DFT results

Sr2MgSn (Fm-3m)
functional: r2SCAN
mean Bader charge (Sr): 1.24 e
mean Bader charge (Mg): -0.39 e
mean Bader charge (Sn): -2.09 e

YMoC2 (Pnma)
functional: r2SCAN
mean Bader charge (Y): 1.82 e
mean Bader charge (Mo): 1.41 e
mean Bader charge (C): -1.62 e

LaMgPd₄Al₂ (R-3m, rhombohedral)
functional: r2SCAN
mean Bader charge (La): 1.56 e
mean Bader charge (Mg): 1.61 e
mean Bader charge (Pd): -1.56 e
mean Bader charge (Al): 1.54 e

Ta₃WB₄ (Pm, monoclinic)
functional: r2SCAN
mean Bader charge (Ta): 1.24 e
mean Bader charge (W): 0.59 e
mean Bader charge (B): -1.08 e

YbAs2O6 (P-31m)
functional: r2SCAN
mean Bader charge (Yb): 1.87 e
mean Bader charge (As): 2.77 e
mean Bader charge (O): -1.24 e

CaLaPd₄ (F-43m, cubic)
functional: r2SCAN
mean Bader charge (Ca): 1.35 e
mean Bader charge (La): 1.44 e
mean Bader charge (Pd): -0.70 e

ScNb2Pd9 (I4/mmm)
functional: r2SCAN
mean Bader charge (Sc): 1.66 e
mean Bader charge (Nb): 1.51 e
mean Bader charge (Pd): -0.52 e

Ti₃B₂ (P4/mbm, tetragonal)
functional: r2SCAN
mean Bader charge (Ti): 1.08 e
mean Bader charge (B): -1.62 e